Simulation summary

formula; symmetry; system; theory; result
Hf2WNi; P4/mmm; -; r2SCAN; "convex hull distance ΔE_hull 170 meV per atom; cohesive energy (E_coh) 6.48 eV per atom; DOS at EF 0.78 per eV per atom; bare linear specific-heat coefficient γb 7.36 mJ/(mol K²); crystal density 14.53 g cm⁻³; formation energy E_f calculated with spin–orbit coupling (SOC) -0.139 eV per atom"
La8Co2In; C2/m; -; r2SCAN; "convex hull distance ΔE_hull 63 meV per atom; cohesive energy (E_coh) 4.06 eV per atom; DOS at EF 0.95 per eV per atom; bare linear specific-heat coefficient γb 24.5 mJ/(mol K²); crystal density 6.76 g cm⁻³"
cubic Cu6AmO8Cl; Fm-3m; -; r2SCAN; "convex hull distance ΔE_hull 0.0 meV per atom; cohesive energy (E_coh) 4.32 eV per atom; DOS at EF 0.04 per eV per atom; bare linear specific-heat coefficient γb 1.6 mJ/(mol K²); crystal density 6.62 g cm⁻³; formation energy E_f calculated with spin–orbit coupling (SOC) -1.235 eV per atom"
Ca2NBr; R-3m; -; PBEsol; "average linear thermal expansion coefficient at room temperature 16.05 ×10⁻⁶ K⁻¹; macroscopic Grüneisen parameter at room temperature 1.552; Cp(300 K) 91.88 J/(mol K); 298.15 K entropy 114.56 J/(mol K)"
rhombohedral V3Mn4Si; R-3m; +1% [1-100] uniaxial strain; PBEsol+DMFT; coefficient of the T-linear term in the electronic heat capacity 28.040 mJ/(mol K²)
rhombohedral La2Pt6InB; R-3m; -; r2SCAN; "convex hull distance ΔE_hull 28 meV per atom; cohesive energy (E_coh) 6.00 eV per atom; DOS at EF 0.21 per eV per atom; bare linear specific-heat coefficient γb 4.9 mJ/(mol K²); crystal density 13.65 g cm⁻³; formation energy E_f calculated with spin–orbit coupling (SOC) -0.908 eV per atom"
hexagonal FeCoAl; P6_3/mmc; -; PBEsol+DMFT; coefficient of the T-linear term in the electronic heat capacity 69.51 mJ/(mol K²)
ZrNbNi2Si4; P4mm; -; PBEsol+DMFT; coefficient of the T-linear term in the electronic heat capacity 18.304 mJ/(mol K²)